We ran r2SCAN+U on TiGe2O6 (Pbcn) and found that its magnetic moment is 0.00 μB/formula unit. When V3CrSiB4 (Pmmn) is calculated with DFT (PBE), the magnetic moment is 0.00 μB/formula unit. We ran PBE0-1/3 on Sr2MnTeO6 (I4/m) (remark: not the ground state) and found that its magnetic moment is 5.0 μB/formula unit. When Y4Co3Ga16 (P4/mmm) is calculated with r2SCAN meta-GGA, the magnetic moment is 0.00 μB/formula unit. When CaCoRhGe2 (I-4m2) is calculated with r2SCAN meta-GGA, the magnetic moment is 0.00 μB/formula unit. We ran DFT (PBEsol) on Fe3MnNi12 (P4/mmm) (remark: another spin order may be lower) and found that its magnetic moment is 19.25 μB/formula unit. We ran DFT (PBE) on CuMnF4 (C2/m) and found that its magnetic moment is 4.00 μB/formula unit. When MnRh3Pt (P21/m) is calculated with r2SCAN meta-GGA (remark: not the ground state), the magnetic moment is 2.9 μB/formula unit. We ran r2SCAN+rVV10 on CsInO (C2/m) and found that its magnetic moment is 0.00 μB/formula unit. When BaTm2Te4 (Pnma) is calculated with r2SCAN+rVV10 (remark: 4f moments left out), the magnetic moment is 0.00 μB/formula unit. We ran PBEsol+D3(BJ) on CuC4N2H4Cl2 (C2/m) (remark: other calculations of this phase find no net moment) and found that its magnetic moment is 1.00 μB/formula unit. When TiTaAl6 (P4/mmm) is calculated with r2SCAN meta-GGA, the magnetic moment is 0.00 μB/formula unit. When IrSCl3 (C2) is calculated with r2SCAN+rVV10, the magnetic moment is 0.00 μB/formula unit. When CsGdZnTe3 (Cmcm) is calculated with r2SCAN+rVV10, the magnetic moment is 0.00 μB/formula unit. When PuO3 (Pm-3m) is calculated with r2SCAN+U, the magnetic moment is 0.00 μB/formula unit. We ran r2SCAN meta-GGA on Cs2VSbO6 (P21/m) and found that its magnetic moment is 0.00 μB/formula unit. When 1T-Li2NiO2 is calculated with HSE06 hybrid DFT (remark: the magnetic order is undecided), the magnetic moment is 0.00 μB/formula unit. When As2Se (P-3m1) is calculated with r2SCAN+D4, the magnetic moment is 0.00 μB/formula unit. We ran r2SCAN+rVV10 on Na2IrO4 (Pbam) (remark: the magnetic order is undecided) and found that its magnetic moment is 1.00 μB/formula unit. We ran HSEsol on AgZnSi3P5 (P1) and found that its magnetic moment is 0.00 μB/formula unit. When Y2Ti5N8 (P-1) is calculated with r2SCAN meta-GGA, the magnetic moment is 0.00 μB/formula unit. We ran r2SCAN+U on MnSeO3 (Cc) and found that its magnetic moment is 0.00 μB/formula unit. When Ca3SnO (P63/mmc) is calculated with HSE06 hybrid DFT, the magnetic moment is 0.00 μB/formula unit. When Mg(OH)2 (Fdd2) is calculated with r2SCAN+rVV10, the magnetic moment is 0.00 μB/formula unit. We ran AM05+SOC on VTe2 (P-3m1) (remark: other calculations of this phase find no net moment) and found that its magnetic moment is 1.05 μB/formula unit. When CsCl-type CoSi is calculated with HSEsol, the magnetic moment is 0.95 μB/formula unit. We ran r2SCAN meta-GGA on ZrHg6Zn (Fm-3m) and found that its magnetic moment is 0.00 μB/formula unit. We ran DFT (PBEsol) on Tc3Co (P63/mmc) and found that its magnetic moment is 0.00 μB/formula unit. We ran r2SCAN meta-GGA on Ba3Cu2(CN2)N2 (P-4m2) and found that its magnetic moment is 0.00 μB/formula unit. We ran DFT (PBEsol) on Ba2Ru2AuB2 (I4/mmm) and found that its magnetic moment is 0.00 μB/formula unit. We ran DFT (PBE) on LiLaSnTe (P4/nmm) and found that its magnetic moment is 0.00 μB/formula unit. We ran r2SCAN+rVV10 on LaAsTe (P21/m) and found that its magnetic moment is 0.00 μB/formula unit.